Computed values

Ca5 Sb4 (space group No. 64)
functional: r2SCAN+rVV10
elastic constant C11: 80.0 GPa
elastic constant C12: 20.1 GPa
elastic constant C13: 19.9 GPa
elastic constant C22: 81.4 GPa
elastic constant C23: 30.4 GPa
elastic constant C33: 79.8 GPa

Cd1 Se2 Zn1 (space group No. 156), holes in the valence band
functional: r2SCAN+SOC
Seebeck coefficient at 900 K and a carrier concentration of 1e+18 cm⁻³: 657 μV K⁻¹
Seebeck coefficient at 900 K and a carrier concentration of 1e+19 cm⁻³: 464 μV K⁻¹
Seebeck coefficient at 900 K and a carrier concentration of 1e+20 cm⁻³: 277 μV K⁻¹
Seebeck coefficient at 900 K and a carrier concentration of 1e+21 cm⁻³: 125 μV K⁻¹